First-principles data

Calculations on Li2AlGaTeSe3 (P1) with DFT-PBEsol yield a conventional cell volume of 394.2 Å³ and a number of formula units Z of 2.
With DFT-r2SCAN, we obtain for ScTaO4 (I-4m2) a conventional cell volume of 158.9 Å³, a number of formula units Z of 2 and a volume per atom of 13.25 Å³.
With DFT-HSE06, we obtain for Mg2NiCu (Fm-3m) a conventional cell volume of 235.5 Å³, a number of formula units Z of 4 and a volume per atom of 14.72 Å³.
With DFT-r2SCAN, we obtain for L10 PdZn (P4/mmm) a conventional cell volume (Z = 1) of 28.03 Å³.
Calculations on K2SnS3 (C2/m) with DFT-r2SCAN yield a conventional cell volume (24 atoms) of 738.2 Å³ and a volume per atom of 30.76 Å³.
Calculations on TaRuAs (Pnma) with DFT-PBEsol yield a conventional cell volume of 179.6 Å³ and a number of atoms in the cell of 12.
With SevenNet-0+D3(BJ) (machine-learned potential), we obtain for SrCaAg2O4 (C2/c) a conventional cell volume of 457.2 Å³ and a number of atoms in the cell of 32.
Calculations on Mg2Cu (Fddd) with PBE+D3 yield a conventional cell volume of 824.6 Å³ and a number of atoms in the cell of 48.
With rev-vdW-DF2, we obtain for ordered Sn0.5Ge0.5Te (P4mm) a conventional cell volume (4 atoms) of 119.4 Å³ and a volume per atom of 29.84 Å³.
With DFT-r2SCAN, we obtain for K3(TeO3)I (P3) a conventional cell volume (Z = 1) of 252.6 Å³ and a volume per atom of 31.58 Å³.
With MACE-MPA-0 (machine-learned potential), we obtain for cinnabar CdTe (P3121) a conventional cell volume of 193.1 Å³ and a number of formula units Z of 3.
With DFT-PBE, we obtain for Hf4SnGeSi2O16 (P-4m2) a conventional cell volume of 283.3 Å³ and a number of atoms in the cell of 24.
With DFT-PBE, we obtain for NbMoSi4 (Cmmm) a conventional cell volume of 170.2 Å³, a number of atoms in the cell of 12 and a volume per atom of 14.18 Å³.
Calculations on layered perovskite Sr2TiO4 with DFT-r2SCAN yield a conventional cell volume (14 atoms) of 190.7 Å³.
With r2SCAN+rVV10, we obtain for Fe4STe3 (P4mm) (remark: doubtful) a conventional cell volume of 170.5 Å³, a number of formula units Z of 1 and a volume per atom of 21.31 Å³.
With DFT-PBEsol, we obtain for MoTi3C4 (I4/mmm) a conventional cell volume of 158.2 Å³ and a number of atoms in the cell of 16.
Calculations on Ag2CuBr6 (P21/c) with r2SCAN+rVV10 yield a conventional cell volume (18 atoms) of 478.8 Å³.
Calculations on Rb2PbSn2Se4 (C2/m) with DFT-r2SCAN yield a conventional cell volume of 593.0 Å³ and a number of atoms in the cell of 18.
Calculations on SrCu2Si2 (I4/mmm) with DFT-PBE yield a conventional cell volume of 175.5 Å³, a number of formula units Z of 2 and a volume per atom of 17.55 Å³.
With rev-vdW-DF2, we obtain for PbZrSe3 (Cm) a conventional cell volume of 271.6 Å³, a number of atoms in the cell of 10 and a volume per atom of 27.16 Å³.
Calculations on LuNbO4 (P-4m2) with revPBE yield a conventional cell volume (6 atoms) of 71.49 Å³.
Calculations on Sc2BiSe (P63/mmc) with DFT-r2SCAN yield a conventional cell volume (8 atoms) of 188.8 Å³.
Calculations on Y3PdSi3 (Imm2) with DFT-r2SCAN yield a conventional cell volume (14 atoms) of 297.2 Å³.
Calculations on B7P2Bi3Sb2 (R3m) with DFT-r2SCAN yield a conventional cell volume (hexagonal axes, 42 atoms) of 724.8 Å³ and a volume per atom of 17.26 Å³.